Simulation summary

1. BaTe (Pm-3m): r²SCAN+rVV10 calculated E_gap 1.11 eV
2. CoPd2S2 (Ibam, orthorhombic): r2SCAN electric field gradient (EFG) V_zz at cobalt nuclei 3.05 ×10²¹ V/m², Co-site field-gradient asymmetry parameter 0.47, magnitude of the Co quadrupole coupling constant 31.0 MHz, highest ν_NQR(Co) 6.49 MHz, electric field gradient (EFG) V_zz at sulfur nuclei -3.36 ×10²¹ V/m², S-site field-gradient asymmetry parameter 0.09
3. LiLaNdSbO6 (P-1, triclinic): r2SCAN crystallographic density D_x 6.63 g/cm³, E_hull (compound itself excluded from the hull) -2 meV per atom
4. AgCu(SeO4)2 (P-1), at 300 K: r2SCAN phonon thermal conductivity along the a axis 3.0 W m⁻¹ K⁻¹, lattice thermal conductivity along the b axis 2.6 W m⁻¹ K⁻¹, lattice thermal conductivity along the c axis 2.4 W m⁻¹ K⁻¹